Calculated properties

LiMnO2 (R-3m) by GGA-PBE → magnetic moment 0.00 μB/formula unit
IrMn3Y2Si4 (No. 12) by GGA-PBE → magnetic moment 0.00 μB per formula unit
Ni4MnGe (No. 12) by r²SCAN (remark: other calculations of this phase find no net moment) → magnetic moment per formula unit 4.71 μB
Fe4Y4B3C (No. 107) by LDA (remark: doubtful: the result may owe much to the strain of another method's geometry; another spin order may be lower) → net magnetisation 4.80 μB per formula unit
Sn2Mn3Ti3 (No. 187) by GGA-PBEsol (remark: doubtful; another spin order may be lower) → total magnetic moment 5.31 μB per formula unit
YPbO (No. 129) by r²SCAN → total magnetic moment per formula unit 0.00 μB
Zr2Co (I4/mcm) by r2SCAN+D4 (remark: in its own antiferromagnetic order) → total magnetic moment per formula unit 0.00 μ_B
Co2IBr3 (No. 5) by r2SCAN+U → magnetic moment per formula unit 0.00 μB